Within r2SCAN+rVV10, Li4Ca3Si4 [Immm] is found to have a volume of the conventional unit cell (Z = 2) of 440.4 Å³.
Within SCAN+rVV10, CoMn [Pm-3m] is found to have a unit cell volume of 22.73 Å³, a number of atoms in the cell of 2 and a volume per atom of 11.36 Å³.
Within PBEsol, TiVN2 [P4/mmm] is found to have a cell volume (4 atoms) of 35.47 Å³.
Within r²SCAN, GeSi3C3Sn [Pm] is found to have a unit cell volume of 224.3 Å³ and a number of atoms in the cell of 16.
Within MACE-MPA-0 (machine-learned potential), Cs2RbTaS2Se2 [Fmm2] is found to have a unit cell volume (32 atoms) of 1236 Å³.
Within r²SCAN, TiNb2TaSi4 [Pmm2] (remark: doubtful: it relaxed to a cell whose proportions differ from the given one's by over 8%) is found to have a volume of the unit cell of 123.8 Å³ and a number of formula units Z of 1.
RuRh3 [P-6m2] was studied in AM05, where its cell volume equals 53.80 Å³, its number of formula units Z equals 1 and its volume per atom equals 13.45 Å³.
Within PBEsol, Ni2ZrSi2 [I4/mmm] is found to have a cell volume of 134.2 Å³, a number of atoms in the cell of 10 and a volume per atom of 13.42 Å³.
Within r²SCAN, BaPdSbO6 [P312] is found to have a cell volume of 139.6 Å³ and a number of formula units Z of 1.
Within PET-OMat-S (machine-learned potential), B4Si4Ge4AsP3 [P-4] is found to have a conventional cell volume (16 atoms) of 264.1 Å³ and a volume per atom of 16.51 Å³.
La2AsBi [P4/mmm] was studied in HSE03, where its unit cell volume (4 atoms) equals 131.8 Å³.
PdAu [R-3m] was studied in PET-OMat-S (machine-learned potential), where its volume of the unit cell (hexagonal axes) equals 99.46 Å³ and its number of formula units Z equals 3.